DFT results

At the MACE-MPA-0 (machine-learned potential) level, YZr₂Au (space group P4mm, no. 99) shows a ΔHf of -0.3 eV atom⁻¹.
According to r2SCAN, Rb₂(PF₆)F₂ (space group C2/m, no. 12) has a ΔHf of -2.7 eV atom⁻¹.
At the r2SCAN level, CaPd₂In (space group Fm3̄m, no. 225) shows a ΔHf of -0.7 eV atom⁻¹.
At the r2SCAN level, Zn2InGa2 (space group I4/mmm) shows a ΔHf of 0.1 eV atom⁻¹.